DFT results

Task: estimate the r2SCAN result for body-centered cubic Li.
Answer: unit cell volume 42.14 Å³, number of atoms in the cell 2 and volume per atom 21.07 Å³

Task: estimate the HSE06 result for SrCaMg4In2Sn2 (Amm2).
Answer: unit cell volume 548.6 Å³ and number of formula units Z 2

Task: estimate the EAM (force field) result for Ti3Mo5 (P4/mmm).
Answer: unit cell volume (8 atoms) 129.2 Å³ and volume per atom 16.15 Å³

Task: estimate the MACE-MPA-0+D3(BJ) (machine-learned potential) result for In2AlAs3 (P3m1).
Answer: unit cell volume 318.2 Å³, number of formula units Z 2 and volume per atom 26.51 Å³

Task: estimate the PBEsol result for V3Pd6Cu2Ag (Cmmm).
Answer: unit cell volume 330.9 Å³, number of formula units Z 2 and volume per atom 13.79 Å³

Q: What does r2SCAN give for Gd3O4 (P-3m1)?
A: The unit cell volume is 1179 Å³ and the number of atoms in the cell is 77.

Task: estimate the r²SCAN+U result for LiCu3Mn5O12 (P2/m).
Answer: unit cell volume 224.5 Å³, number of formula units Z 1 and volume per atom 10.69 Å³

Task: estimate the PBE+D3 result for B2 TlBr (remark: D3 may have made this false).
Answer: unit cell volume (2 atoms) 68.20 Å³ and volume per atom 34.10 Å³

Task: estimate the PBEsol result for InAlO3 (R3m).
Answer: unit cell volume (hexagonal axes, Z = 3) 163.9 Å³

Q: What does r2SCAN give for LaZnIn (P6_3mc)?
A: The unit cell volume is 154.8 Å³ and the number of atoms in the cell is 6.

Q: What does LDA give for AuMn2VO4 (Pmmm)?
A: The unit cell volume is 86.48 Å³ and the number of atoms in the cell is 8.

Task: estimate the PBEsol result for Pt10PbGe (P-1).
Answer: unit cell volume (12 atoms) 189.1 Å³

Q: What does r2SCAN give for epsilon-Lu2S3?
A: The unit cell volume (hexagonal axes, Z = 6) is 710.5 Å³ and the volume per atom is 23.68 Å³.

Task: estimate the PBE+D3(BJ) result for InS (P6_3/mmc).
Answer: unit cell volume 211.1 Å³, number of formula units Z 4 and volume per atom 26.39 Å³

Q: What does r²SCAN+D4 give for Ag2Al (Cm)?
A: The unit cell volume (Z = 4) is 196.6 Å³.

Task: estimate the r2SCAN result for Sn2PS (P4/mmm).
Answer: unit cell volume (4 atoms) 90.76 Å³

Task: estimate the PBEsol result for cubic perovskite BaPbO3.
Answer: unit cell volume 79.15 Å³ and number of atoms in the cell 5

Q: What does r2SCAN give for BaVS3 (C2/c)?
A: The unit cell volume is 929.2 Å³ and the number of formula units Z is 8.

Q: What does r2SCAN give for TaCuAl (Imma)?
A: The unit cell volume is 171.8 Å³ and the number of atoms in the cell is 12.

Task: estimate the PET-MAD-S 1.6+D3(BJ) (machine-learned potential) result for Ga3Al2P5 (Imm2).
Answer: unit cell volume 401.3 Å³, number of formula units Z 2 and volume per atom 20.07 Å³

Task: estimate the r2SCAN result for ScOs2Sb (Fm-3m).
Answer: unit cell volume (16 atoms) 259.4 Å³ and volume per atom 16.21 Å³

Task: estimate the r²SCAN+rVV10 result for MgNi4S5 (I4/mmm).
Answer: unit cell volume 291.8 Å³ and number of formula units Z 2

Task: estimate the r²SCAN+rVV10 result for CsBiCdBr6 (P312).
Answer: unit cell volume 362.5 Å³ and number of atoms in the cell 9

Q: What does PBEsol give for MgDy2S3 (P-3m1)?
A: The unit cell volume (Z = 1) is 118.4 Å³.

Task: estimate the PBEsol result for matlockite-type SrFCl (P4/nmm).
Answer: unit cell volume (Z = 2) 115.3 Å³ and volume per atom 19.22 Å³

Q: What does PBEsol give for K2PbSSe (P2_1/m)?
A: The unit cell volume is 354.5 Å³ and the number of atoms in the cell is 10.

Q: What does LDA give for Ti4CN3 (C2/m)?
A: The unit cell volume is 148.8 Å³ and the number of atoms in the cell is 16.

Task: estimate the r2SCAN result for K2PbCr2O8 (R-3m).
Answer: unit cell volume (hexagonal axes, 39 atoms) 586.2 Å³

Task: estimate the r²SCAN+rVV10 result for Ti4TaAg3 (P4/mmm).
Answer: unit cell volume 135.3 Å³, number of formula units Z 1 and volume per atom 16.92 Å³

Q: What does r2SCAN give for Lu2WMo (P4mm)?
A: The unit cell volume is 86.23 Å³ and the number of formula units Z is 1.

Q: What does r²SCAN+rVV10 give for LiMnGeF7 (P2)?
A: The unit cell volume is 447.2 Å³ and the number of formula units Z is 4.

Task: estimate the r²SCAN+rVV10 result for VAg2As2 (C2/m).
Answer: unit cell volume 343.2 Å³ and number of atoms in the cell 20